Calculated properties

Compound & Space group & Theory & Result \\
\hline
SrYGa2 & P4/mmm, #123 & r2SCAN & C11 64.9 GPa; C12 43.8 GPa; C13 31.3 GPa; C33 81.4 GPa; C44 33.8 GPa; C66 46.7 GPa \\
Ba2In2Sn3 & C2/m, #12 & r2SCAN & C11 55.5 GPa; C12 31.3 GPa; C13 15.6 GPa; C22 61.8 GPa; C23 24.4 GPa; C33 73.4 GPa \\
Sr3Al2As4 & C2/c & r2SCAN+rVV10 & C11 98.7 GPa; C12 23.9 GPa; C13 33.4 GPa; C22 120 GPa; C23 25.7 GPa; C33 81.0 GPa \\
AgSeF6 & Fm-3m, #225 & r2SCAN & C11 105 GPa; C12 21.7 GPa; C44 4.0 GPa \\
Nb2Te9 & P-1, #2 & r2SCAN+rVV10 & C24 5.7 GPa; C25 2.2 GPa; C26 4.6 GPa; C34 7.4 GPa; C35 6.3 GPa; C36 2.8 GPa \\
AgCrF6 & P-1, #2 & r2SCAN+U & C11 64.5 GPa; C12 9.8 GPa; C13 29.5 GPa; C22 41.5 GPa; C23 22.0 GPa; C33 68.6 GPa \\
Sr3NF3 & Pm-3m & r2SCAN & C11 142 GPa; C12 25.9 GPa; C44 33.7 GPa \\
Mn2Pd9Ag & P4/mmm, #123 & r2SCAN & C11 200 GPa; C12 143 GPa; C13 140 GPa; C33 203 GPa; C44 76.3 GPa; C66 76.9 GPa \\